AgZnGaS3 (Cm) was studied in DFT (r2SCAN), where its electron band mass equals 0.20 m_0.

Within r²SCAN+rVV10, triclinic Se2O3F2 (P-1, triclinic) is found to have a density of states effective mass for electrons of 8.2 m_0, an effective conduction band density of states (300 K) of 5.9e+20 per cm³, an energy offset of the second conduction band from the first of 0.00 eV, an effective mass of a hole (m*_h) of 4.7 m_0, a valence band DOS mass of 7.1 m_0 and an effective DOS N_v (T = 300 K) of 4.8e+20 per cm³.